grossite (Al4CaO7)
functional: DFT (r2SCAN)
elastic modulus c44: 62.1 GPa
elastic modulus c55: 45.5 GPa
elastic modulus c66: 33.3 GPa
elastic modulus c15: 17.8 GPa
elastic modulus c25: 3.2 GPa
elastic modulus c35: -21.6 GPa

NaH5P2O8 in P21/c
functional: DFT (r2SCAN)
elastic modulus c44: 13.5 GPa
elastic modulus c55: 11.6 GPa
elastic modulus c66: 12.5 GPa
elastic modulus c15: 2.7 GPa
elastic modulus c25: -1.2 GPa
elastic modulus c35: -5.2 GPa

Pt5YGe2 in Immm
functional: DFT (r2SCAN)
elastic modulus c11: 195 GPa
elastic modulus c12: 152 GPa
elastic modulus c13: 130 GPa
elastic modulus c22: 335 GPa
elastic modulus c23: 158 GPa
elastic modulus c33: 235 GPa

CaKBr3 in Pnma
functional: r2SCAN+rVV10
elastic modulus c44: 7.4 GPa
elastic modulus c55: 13.4 GPa
elastic modulus c66: 11.9 GPa

Al4NiTm in Cmcm
functional: DFT (r2SCAN)
elastic modulus c44: 59.2 GPa
elastic modulus c55: 91.3 GPa
elastic modulus c66: 74.5 GPa

AlAuEu in Pnma
functional: DFT (r2SCAN)
elastic modulus c11: 117 GPa
elastic modulus c12: 42.6 GPa
elastic modulus c13: 56.9 GPa
elastic modulus c22: 122 GPa
elastic modulus c23: 57.7 GPa
elastic modulus c33: 92.4 GPa

KAsO3 in P-1
functional: DFT (r2SCAN)
elastic modulus c45: 2.9 GPa
elastic modulus c46: -1.2 GPa
elastic modulus c56: -1.7 GPa

AlAgSeS in I212121
functional: DFT (r2SCAN)
elastic modulus c44: 25.0 GPa
elastic modulus c55: 14.7 GPa
elastic modulus c66: 28.8 GPa

Zr4C2O in C2/m
functional: DFT (r2SCAN)
elastic modulus c46: -24.9 GPa

ZnRh3Zr2 in P-3m1
functional: DFT (r2SCAN)
remark: elastically unstable
elastic modulus c11: 232 GPa
elastic modulus c12: 180 GPa
elastic modulus c13: 137 GPa
elastic modulus c33: 270 GPa
elastic modulus c44: 1.2 GPa
elastic modulus c14: 44.9 GPa

alpha-ZrNCl in Pmmn
functional: r2SCAN+rVV10
elastic modulus c11: 191 GPa
elastic modulus c12: 56.5 GPa
elastic modulus c13: 14.0 GPa
elastic modulus c22: 172 GPa
elastic modulus c23: 15.6 GPa
elastic modulus c33: 28.1 GPa

Zn2PdTi in F-43m
functional: DFT (r2SCAN)
elastic modulus c11: 155 GPa
elastic modulus c12: 138 GPa
elastic modulus c44: 85.0 GPa

NbEu3O6 in P21/c
functional: DFT (r2SCAN)
elastic modulus c46: 7.6 GPa

CeBaI4 in C2/c
functional: r2SCAN+U
elastic modulus c46: -0.4 GPa

HfBa2F8 in Pnma
functional: DFT (r2SCAN)
elastic modulus c11: 68.0 GPa
elastic modulus c12: 29.5 GPa
elastic modulus c13: 36.6 GPa
elastic modulus c22: 97.4 GPa
elastic modulus c23: 55.2 GPa
elastic modulus c33: 134 GPa

Sc4PTe2Se in P2/m
functional: DFT (r2SCAN)
elastic modulus c44: 61.4 GPa
elastic modulus c55: 58.2 GPa
elastic modulus c66: 51.6 GPa
elastic modulus c15: -15.5 GPa
elastic modulus c25: 16.5 GPa
elastic modulus c35: -0.1 GPa